{"formula": "xenotime-type HoAsO4", "case": "Si incorporated on the As sublattice (Si_As), in the growth that favours it most", "xc": "r²SCAN with HSE06 band edges", "remark": "further charges may be stable", "E_form (EF at midgap) [eV]": 0.07}
{"formula": "Cu2Al2Te3S", "sg": "C2", "case": "F incorporated on the S sublattice (F_S), in the growth that favours it most", "xc": "r²SCAN+rVV10 with HSE06 band edges", "E_form (EF at midgap) [eV]": 2.51}
{"formula": "Mg2CdSe3", "sg": "Cc", "case": "Tm incorporated on the Cd sublattice (Tm_Cd), in the growth that favours it most", "xc": "r²SCAN+rVV10 with HSE06 band edges", "E_form (EF at midgap) [eV]": 0.66}
{"formula": "3C-SiC", "sg": "F-43m", "case": "Cr incorporated on the Si sublattice (Cr_Si), in the growth that favours it most", "xc": "r²SCAN with HSE06 band edges", "E_form (EF at midgap) [eV]": 1.81}
{"formula": "AgCd2AlS4", "sg": "I-42m", "case": "Si incorporated on the Al sublattice (Si_Al), in the growth that favours it most", "xc": "r²SCAN with HSE06 band edges", "E_form (EF at midgap) [eV]": 0.20}
{"formula": "YZnPO", "sg": "R-3m", "case": "S incorporated on the P sublattice (S_P), in the growth that favours it most", "xc": "r²SCAN with HSE06 band edges", "remark": "further charges may be stable", "E_form (EF at midgap) [eV]": 1.20}
{"formula": "Sc2SeS2", "sg": "Immm", "case": "Fe on Sc's site, in the growth that favours it most", "xc": "r²SCAN with HSE06 band edges", "E_form (EF at midgap) [eV]": 0.98}
{"formula": "ordered Mg0.75Cd0.25Te", "sg": "P-4m2", "case": "Li incorporated on the Cd sublattice (Li_Cd), in the growth that favours it most", "xc": "r²SCAN+rVV10 with HSE06 band edges", "remark": "further charges may be stable", "E_form (EF at midgap) [eV]": 0.16}
{"formula": "tetragonal CaWO4", "case": "native O interstitial (O_i), in the growth that favours it most", "xc": "r²SCAN with HSE06 band edges", "remark": "further charges may be stable", "E_form (EF at midgap) [eV]": 2.63}
{"formula": "2H-ZnSe", "case": "As incorporated on the Se sublattice (As_Se), in the growth that favours it most", "xc": "r²SCAN with HSE06 band edges", "remark": "further charges may be stable", "E_form (EF at midgap) [eV]": 0.47}
{"formula": "In6Se7", "sg": "P21/m", "case": "I incorporated on the Se sublattice (I_Se), site 2e at 0.16 0.25 0.49, in the growth that favours it most", "xc": "r²SCAN+rVV10 with HSE06 band edges", "remark": "further charges may be stable", "E_form (EF at midgap) [eV]": 0.82}
{"formula": "high-BaSi2O5", "case": "vacant O site (Va_O), site 4e at 0 0.77 0.25, in the growth that favours it most", "xc": "r²SCAN with HSE06 band edges", "remark": "further charges may be stable", "E_form (EF at midgap) [eV]": 0.30}
{"formula": "Ag2InGaTe4", "sg": "I-4", "case": "Ag-on-In antisite (Ag_In), in the growth that favours it most", "xc": "r²SCAN+rVV10 with HSE06 band edges", "remark": "further charges may be stable", "E_form (EF at midgap) [eV]": 0.70}
{"formula": "MoSeS", "sg": "P-3m1", "case": "F incorporated on the S sublattice (F_S), in the growth that favours it most", "xc": "r²SCAN+rVV10 with HSE06 band edges", "E_form (EF at midgap) [eV]": 1.48}
{"formula": "HgCdTeSe", "sg": "R3m", "case": "La incorporated on the Hg sublattice (La_Hg), in the growth that favours it most", "xc": "r²SCAN+rVV10 with HSE06 band edges", "E_form (EF at midgap) [eV]": 1.31}
{"formula": "Al3BC3", "sg": "P63cm", "case": "interstitial H, in the growth that favours it most", "xc": "r²SCAN with HSE06 band edges", "remark": "further charges may be stable", "E_form (EF at midgap) [eV]": 1.69}